DFT results

orthorhombic Au₂CoNiSn₈ [#65] / MACE-MPA-0 (machine-learned potential) / energy relative to the I4/mmm order: 0.930 meV/atom
monoclinic BiSc₄Se₃ [#13] / HSE06 hybrid DFT (remark: doubtful: it includes the strain energy of another functional's geometry) / energy relative to the I4/mmm order: -25.35 meV/atom